Calculated properties

We ran r²SCAN on O_i at the NiSi2(110)/Si(110) interface (sheet concentration of 1.59×10¹⁴ atoms/cm²) (remark: an idealized interface; this method failed its lab check) and found that its energy change on moving the impurity from bulk silicon to the interface is -0.04 eV, its E_seg (relative to bulk NiSi2) is -1.62 eV, its partition energy in NiSi2 relative to Si is 1.58 eV and its n-SBH shift relative to the undoped interface is -0.04 eV.
When a substitutional Bi impurity (Ge or Si site) at the Si0.75Ge0.25-on-Si(001) interface (sheet concentration of 1.69×10¹⁴ atoms/cm²) is calculated with r²SCAN (remark: the alloy is an ordered stand-in), the energy change on moving the impurity from bulk silicon to the interface is -0.04 eV, the E_seg (relative to bulk Si0.75Ge0.25) is 0.00 eV and the partition energy in Si0.75Ge0.25 relative to Si is -0.04 eV.
We ran r²SCAN on gold contact on InP, Au(001)/InP(001), with oxygen on the phosphorus site at the interface (sheet concentration of 0.72×10¹⁴ atoms/cm²) (remark: an idealized interface; this method failed its lab check on Si and Ge) and found that its E_seg (relative to bulk InP) is -0.74 eV and its n-SBH shift relative to the undoped interface is -0.10 eV.
When antimony substituted for arsenic or phosphorus at the interface between In0.5Al0.5As and the InP(001) substrate (sheet concentration of 1.43×10¹⁴ atoms/cm²) is calculated with HSE06, the E_seg (relative to bulk InP) is -0.03 eV, the E_seg (relative to bulk In0.5Al0.5As) is -0.05 eV, the energy change on moving the impurity from the interior of InP to the interior of In0.5Al0.5As is 0.03 eV and the band offset shift (In0.5Al0.5As − InP) is -0.01 eV.
When Y substituting for Pt at the PtSi(110)/Si(111) interface (sheet concentration of 1.3×10¹⁴ atoms/cm²) is calculated with r²SCAN (remark: another sort of site lies lower; a lone dopant may differ; an idealized interface; this method failed its lab check), the E_seg (relative to bulk PtSi) is -1.70 eV and the n-SBH shift relative to the undoped interface is -0.14 eV.
When Sb_Si at the NiSi2(110)/Si(110) interface (sheet concentration of 1.59×10¹⁴ atoms/cm²) is calculated with r²SCAN (remark: a nearly equal site gives another shift; an idealized interface; this method failed its lab check), the energy change on moving the impurity from bulk silicon to the interface is -0.51 eV, the E_seg (relative to bulk NiSi2) is -1.29 eV, the partition energy in NiSi2 relative to Si is 0.77 eV and the n-SBH shift relative to the undoped interface is -0.12 eV.
We ran HSE06 on Be in place of Ga at the interface of Pd(001) on GaN(0001) (1.42×10¹⁴ per cm²) (remark: the reference site may not be converged; a lone dopant may differ; an idealized interface; the same calculation in r2SCAN failed its lab check on Si and Ge) and found that its E_seg (relative to bulk GaN) is -1.06 eV.
When interfacial Zr occupying the Ti site in the C54-TiSi2(111)/Si(001) contact (sheet concentration of 1.12×10¹⁴ atoms/cm²) is calculated with r²SCAN (remark: an idealized interface; this method failed its lab check), the energy change on moving the dopant from bulk C54-phase TiSi2 to the interface is -0.77 eV and the n-SBH shift relative to the undoped interface is -0.02 eV.
When cadmium substituted for aluminum or gallium at the interface between Al0.25Ga0.75As and the GaAs(001) substrate (sheet concentration of 1.56×10¹⁴ atoms/cm²) is calculated with r²SCAN, the E_seg (relative to bulk GaAs) is 0.01 eV, the E_seg (relative to bulk Al0.25Ga0.75As) is -0.02 eV and the energy change on moving the impurity from the interior of GaAs to the interior of Al0.25Ga0.75As is 0.02 eV.
When type-A NiSi2 contact on Si(111), NiSi2(111)∥Si(111), with Sn dopant atoms on interfacial Si sites (sheet concentration of 0.49×10¹⁴ atoms/cm²) is calculated with r²SCAN (remark: an idealized interface; this method failed its lab check), the energy change on moving the impurity from bulk silicon to the interface is -0.06 eV, the E_seg (relative to bulk NiSi2) is -0.68 eV and the n-SBH shift relative to the undoped interface is -0.02 eV.
We ran r²SCAN on Er3Si5(11-21)/Si(001) contact with As dopant atoms on interfacial Si sites (sheet concentration of 1.69×10¹⁴ atoms/cm²) (remark: a lone dopant may differ; an idealized interface; this method failed its lab check) and found that its energy change on moving the impurity from bulk silicon to the interface is -1.34 eV, its E_seg (relative to bulk Er3Si5) is -0.51 eV, its partition energy in Er3Si5 relative to Si is -0.82 eV and its n-SBH shift relative to the undoped interface is -0.04 eV.
We ran r²SCAN on Sc in place of Ga or In at the interface of In0.25Ga0.75N on GaN(0001) (2.85×10¹⁴ per cm²) (remark: a nearly equal site gives another shift) and found that its E_seg (relative to bulk GaN) is -0.11 eV, its E_seg (relative to bulk In0.25Ga0.75N) is -0.03 eV, its energy change on moving the impurity from the interior of GaN to the interior of In0.25Ga0.75N is -0.08 eV and its band offset shift (In0.25Ga0.75N − GaN) is 0.13 eV.